First-principles data

GW (G0W0 from r2SCAN) run on Mg2B24C (P-4n2) finished: computed band gap = 3.59 eV